- Co4RhS8 [C2/m, no. 12]: r2SCAN meta-GGA ε′(633 nm) 6.9, Im(ε) at 633 nm 17
- bismuth-II: r2SCAN+rVV10 ε′(633 nm) -23, Im(ε) at 633 nm 19
- MgNiIrSn [I-4m2, no. 119]: r2SCAN meta-GGA ε′(633 nm) -1.9, Im(ε) at 633 nm 16
- Fe4Pd5Pt [P4/mmm, no. 123]: r2SCAN meta-GGA ε′(633 nm) -11, Im(ε) at 633 nm 23
- Sc4TiTa3N8 [R-3m, no. 166]: r2SCAN meta-GGA ε′(633 nm) -12, Im(ε) at 633 nm 5.8
- SrCa3Au [Pm-3m, no. 221]: r2SCAN meta-GGA ε′(633 nm) -7.9, Im(ε) at 633 nm 7.6
- ScNiRuGa [F-43m]: r2SCAN meta-GGA ε′(633 nm) 0.41, Im(ε) at 633 nm 15
- SrMgIrZn [R3m, no. 160]: r2SCAN meta-GGA ε′(633 nm) -3.6, Im(ε) at 633 nm 21
- Ca3Zn [Pnma, no. 62]: r2SCAN meta-GGA ε′(633 nm) -9.0, Im(ε) at 633 nm 5.4
- YRhPdSn [F-43m, no. 216]: r2SCAN meta-GGA ε′(633 nm) -1.9, Im(ε) at 633 nm 11
- Ag2GaGeSe4 [I-4, no. 82]: r2SCAN+rVV10 ε′(633 nm) 8.3, Im(ε) at 633 nm 2.7
- La2Ir2CuSi3 [Amm2]: r2SCAN meta-GGA ε′(633 nm) 7.3, Im(ε) at 633 nm 18